{"formula": "C6H8BaN6O8", "sg": "No. 2", "xc": "r2SCAN+rVV10", "field gradient Vzz (Ba) [×10²¹ V/m²]": -7.40, "field gradient's asymmetry (Ba)": 0.58, "quadrupole coupling size (Ba) [MHz]": 42.2, "highest NQR line (Ba) [MHz]": 22.3}
{"formula": "Y2ScSbO7", "sg": "No. 74", "xc": "DFT (r2SCAN)", "field gradient Vzz (Sc) [×10²¹ V/m²]": 5.30, "field gradient's asymmetry (Sc)": 0.39, "quadrupole coupling size (Sc) [MHz]": 28.2, "highest NQR line (Sc) [MHz]": 5.95, "field gradient Vzz (Sb) [×10²¹ V/m²]": 12.0, "field gradient's asymmetry (Sb)": 0.37}
{"formula": "PrMnB4", "sg": "No. 55", "xc": "DFT (r2SCAN)", "field gradient Vzz (Mn) [×10²¹ V/m²]": -4.51, "field gradient's asymmetry (Mn)": 0.61, "quadrupole coupling size (Mn) [MHz]": 36.0, "highest NQR line (Mn) [MHz]": 10.2}
{"formula": "Ag3PTe4", "sg": "No. 31", "xc": "r2SCAN+rVV10", "field gradient Vzz (P) [×10²¹ V/m²]": 0.31, "field gradient's asymmetry (P)": 0.68}
{"formula": "thallium monosulfide", "sg": "No. 166", "xc": "r2SCAN+rVV10", "field gradient Vzz (S) [×10²¹ V/m²]": -0.81, "field gradient's asymmetry (S)": 0.00, "quadrupole coupling size (S) [MHz]": 1.36, "highest NQR line (S) [MHz]": 0.682}
{"formula": "Rb2NaYCl6", "sg": "No. 14", "xc": "r2SCAN+rVV10", "field gradient Vzz (Rb) [×10²¹ V/m²]": 1.51, "field gradient's asymmetry (Rb)": 0.76, "quadrupole coupling size (Rb) [MHz]": 4.89, "highest NQR line (Rb) [MHz]": 2.67, "field gradient Vzz (Na) [×10²¹ V/m²]": -0.076, "field gradient's asymmetry (Na)": 0.40}
{"formula": "C14H9BrN4O", "sg": "C2/m", "xc": "r2SCAN+rVV10", "field gradient Vzz (O) [×10²¹ V/m²]": -17.9, "field gradient's asymmetry (O)": 0.23, "quadrupole coupling size (O) [MHz]": 11.1, "highest NQR line (O) [MHz]": 3.29, "field gradient Vzz (Br) [×10²¹ V/m²]": 77.3, "field gradient's asymmetry (Br)": 0.10}
{"formula": "C4H6O6Zn", "sg": "No. 14", "xc": "r2SCAN+rVV10", "field gradient Vzz (Zn) [×10²¹ V/m²]": -7.57, "field gradient's asymmetry (Zn)": 0.38, "quadrupole coupling size (Zn) [MHz]": 22.3, "highest NQR line (Zn) [MHz]": 6.52}
{"formula": "Y6Bi2SbTe3", "sg": "C2/m", "xc": "r2SCAN+rVV10", "field gradient Vzz (Bi) [×10²¹ V/m²]": 3.22, "field gradient's asymmetry (Bi)": 0.28, "quadrupole coupling size (Bi) [MHz]": 32.9, "highest NQR line (Bi) [MHz]": 5.44, "field gradient Vzz (Sb) [×10²¹ V/m²]": 1.56, "field gradient's asymmetry (Sb)": 0.18}
{"formula": "SrBi3O4Cl3", "sg": "I4mm", "xc": "r2SCAN+rVV10", "field gradient Vzz (Sr) [×10²¹ V/m²]": -0.37, "field gradient's asymmetry (Sr)": 0.00, "quadrupole coupling size (Sr) [MHz]": 2.72, "highest NQR line (Sr) [MHz]": 0.454}
{"formula": "lithium dysprosium double tungstate", "sg": "No. 13", "xc": "DFT (r2SCAN)", "field gradient Vzz (Li) [×10²¹ V/m²]": 0.112, "field gradient's asymmetry (Li)": 0.73, "quadrupole coupling size (Li) [MHz]": 0.108, "highest NQR line (Li) [MHz]": 0.059, "field gradient Vzz (W) [×10²¹ V/m²]": -24.9, "field gradient's asymmetry (W)": 0.92}
{"formula": "CuGaTeS", "sg": "No. 9", "xc": "DFT (r2SCAN)", "field gradient Vzz (Cu) [×10²¹ V/m²]": 2.34, "field gradient's asymmetry (Cu)": 0.88, "quadrupole coupling size (Cu) [MHz]": 12.4, "highest NQR line (Cu) [MHz]": 6.97, "field gradient Vzz (Ga) [×10²¹ V/m²]": 0.64, "field gradient's asymmetry (Ga)": 0.31}
{"formula": "TlAlGeO4", "sg": "P31c", "xc": "DFT (r2SCAN)", "field gradient Vzz (Ge) [×10²¹ V/m²]": 1.38, "field gradient's asymmetry (Ge)": 0.00, "quadrupole coupling size (Ge) [MHz]": 6.55, "highest NQR line (Ge) [MHz]": 1.09}
{"formula": "Sr4GaSb4", "sg": "P42/nmc", "xc": "r2SCAN+rVV10", "field gradient Vzz (Sr) [×10²¹ V/m²]": -1.83, "field gradient's asymmetry (Sr)": 0.37, "quadrupole coupling size (Sr) [MHz]": 13.5, "highest NQR line (Sr) [MHz]": 2.23, "field gradient Vzz (Ga) [×10²¹ V/m²]": 0.60, "field gradient's asymmetry (Ga)": 0.00}
{"formula": "ScNi2RuB", "sg": "No. 123", "xc": "DFT (r2SCAN)", "field gradient Vzz (B) [×10²¹ V/m²]": -0.17, "field gradient's asymmetry (B)": 0.00, "quadrupole coupling size (B) [MHz]": 0.165, "highest NQR line (B) [MHz]": 0.083}
{"formula": "LaRhPF", "sg": "No. 129", "xc": "DFT (r2SCAN)", "field gradient Vzz (P) [×10²¹ V/m²]": -3.25, "field gradient's asymmetry (P)": 0.00, "field gradient Vzz (F) [×10²¹ V/m²]": 1.77, "field gradient's asymmetry (F)": 0.00}
{"formula": "Y2PtGe", "sg": "No. 11", "xc": "DFT (r2SCAN)", "field gradient Vzz (Ge) [×10²¹ V/m²]": -2.29, "field gradient's asymmetry (Ge)": 0.95, "quadrupole coupling size (Ge) [MHz]": 10.9, "highest NQR line (Ge) [MHz]": 1.67}
{"formula": "Ba4HfRu3O12", "sg": "R-3m", "xc": "DFT (r2SCAN)", "field gradient Vzz (Hf) [×10²¹ V/m²]": 3.21, "field gradient's asymmetry (Hf)": 0.00, "quadrupole coupling size (Hf) [MHz]": 262, "highest NQR line (Hf) [MHz]": 56.0}
{"formula": "Cs2Cu2AuBr6", "sg": "No. 12", "xc": "r2SCAN+rVV10", "field gradient Vzz (Cs) [×10²¹ V/m²]": 2.71, "field gradient's asymmetry (Cs)": 0.01, "quadrupole coupling size (Cs) [MHz]": 0.224, "highest NQR line (Cs) [MHz]": 0.048, "field gradient Vzz (Cu) [×10²¹ V/m²]": 6.25, "field gradient's asymmetry (Cu)": 0.57}
{"formula": "Y3NiPt2Zn3", "sg": "No. 189", "xc": "DFT (r2SCAN)", "field gradient Vzz (Zn) [×10²¹ V/m²]": 2.39, "field gradient's asymmetry (Zn)": 0.18, "quadrupole coupling size (Zn) [MHz]": 7.06, "highest NQR line (Zn) [MHz]": 2.11}
{"formula": "ordered Zr0.75Ti0.25Zn", "sg": "No. 123", "xc": "DFT (r2SCAN)", "field gradient Vzz (Ti) [×10²¹ V/m²]": 0.38, "field gradient's asymmetry (Ti)": 0.45, "quadrupole coupling size (Ti) [MHz]": 2.29, "highest NQR line (Ti) [MHz]": 0.481}
{"formula": "K2MgSiSe4", "sg": "I-42m", "xc": "r2SCAN+rVV10", "field gradient Vzz (K) [×10²¹ V/m²]": 2.71, "field gradient's asymmetry (K)": 0.59, "quadrupole coupling size (K) [MHz]": 3.95, "highest NQR line (K) [MHz]": 2.09, "field gradient Vzz (Mg) [×10²¹ V/m²]": -1.13, "field gradient's asymmetry (Mg)": 0.00}
{"formula": "Y2Ni", "sg": "Cmc21", "xc": "DFT (r2SCAN)", "field gradient Vzz (Ni) [×10²¹ V/m²]": 2.38, "field gradient's asymmetry (Ni)": 0.92, "quadrupole coupling size (Ni) [MHz]": 9.30, "highest NQR line (Ni) [MHz]": 5.27}
{"formula": "NaBiW2O8", "sg": "I-4", "xc": "DFT (r2SCAN)", "field gradient Vzz (Na) [×10²¹ V/m²]": -0.33, "field gradient's asymmetry (Na)": 0.00, "quadrupole coupling size (Na) [MHz]": 0.819, "highest NQR line (Na) [MHz]": 0.410, "field gradient Vzz (Bi) [×10²¹ V/m²]": -2.00, "field gradient's asymmetry (Bi)": 0.00}
{"formula": "Zr5ZnAs3", "sg": "No. 193", "xc": "DFT (r2SCAN)", "field gradient Vzz (Zn) [×10²¹ V/m²]": -1.29, "field gradient's asymmetry (Zn)": 0.00, "quadrupole coupling size (Zn) [MHz]": 3.81, "highest NQR line (Zn) [MHz]": 1.14, "field gradient Vzz (As) [×10²¹ V/m²]": 1.83, "field gradient's asymmetry (As)": 0.60}
{"formula": "KTcF5", "sg": "C2/c", "xc": "DFT (r2SCAN)", "field gradient Vzz (K) [×10²¹ V/m²]": -1.01, "field gradient's asymmetry (K)": 0.03, "quadrupole coupling size (K) [MHz]": 1.47, "highest NQR line (K) [MHz]": 0.736, "field gradient Vzz (Tc) [×10²¹ V/m²]": 18.6, "field gradient's asymmetry (Tc)": 0.30}
{"formula": "La2Pt3GeSi4", "sg": "No. 115", "xc": "DFT (r2SCAN)", "field gradient Vzz (La) [×10²¹ V/m²]": -5.07, "field gradient's asymmetry (La)": 0.33, "quadrupole coupling size (La) [MHz]": 25.2, "highest NQR line (La) [MHz]": 5.35, "field gradient Vzz (Ge) [×10²¹ V/m²]": -15.5, "field gradient's asymmetry (Ge)": 0.00}
{"formula": "RbTl2RhBr6", "sg": "No. 14", "xc": "r2SCAN+rVV10", "field gradient Vzz (Rh) [×10²¹ V/m²]": 1.11, "field gradient's asymmetry (Rh)": 0.11}
{"formula": "tavorite lithium vanadium fluorophosphate", "xc": "r2SCAN+U", "field gradient Vzz (F) [×10²¹ V/m²]": 7.63, "field gradient's asymmetry (F)": 0.77}
{"formula": "Ba3AgIn2", "sg": "No. 65", "xc": "DFT (r2SCAN)", "field gradient Vzz (Ag) [×10²¹ V/m²]": 3.61, "field gradient's asymmetry (Ag)": 0.72, "field gradient Vzz (In) [×10²¹ V/m²]": -2.79, "field gradient's asymmetry (In)": 0.05, "quadrupole coupling size (In) [MHz]": 52.2, "highest NQR line (In) [MHz]": 8.69}
{"formula": "Sr6HoSc(BO3)6", "sg": "No. 148", "xc": "DFT (r2SCAN)", "field gradient Vzz (Sr) [×10²¹ V/m²]": -4.60, "field gradient's asymmetry (Sr)": 0.74, "quadrupole coupling size (Sr) [MHz]": 34.0, "highest NQR line (Sr) [MHz]": 5.40, "field gradient Vzz (Sc) [×10²¹ V/m²]": 1.64, "field gradient's asymmetry (Sc)": 0.00}
{"formula": "La2PdPtSi4", "sg": "No. 38", "xc": "DFT (r2SCAN)", "field gradient Vzz (Pd) [×10²¹ V/m²]": 2.40, "field gradient's asymmetry (Pd)": 0.90, "quadrupole coupling size (Pd) [MHz]": 38.2, "highest NQR line (Pd) [MHz]": 10.3}